First-principles data

Fe2Co3Ge (P-3m1) by r2SCAN meta-GGA -> volume of the unit cell (12 atoms) 138.7 Å³
PbLa2S4 (Fd-3m) by r2SCAN meta-GGA -> volume of the unit cell 1779 Å³, number of atoms in the cell 56
Sc5Co4Ru (P4/mmm) by r2SCAN meta-GGA -> unit cell volume 156.9 Å³, number of atoms in the cell 10
NaRhSnO4 (Imma) by r2SCAN meta-GGA -> unit cell volume (28 atoms) 355.6 Å³
defect stannite ZnGa2Se4 (I-42m) by N12 -> conventional cell volume 332.1 Å³, number of atoms in the cell 14, volume per atom 23.72 Å³
MgNi (P4/mmm) by HSE06 hybrid DFT -> volume of the conventional unit cell 27.46 Å³, number of formula units Z 1
delta-WN (P-6m2) by PBE+SOC -> conventional cell volume 20.61 Å³, number of atoms in the cell 2
InBAs2 (P-4m2) by PBE+D3(BJ) -> unit cell volume 81.58 Å³, number of atoms in the cell 4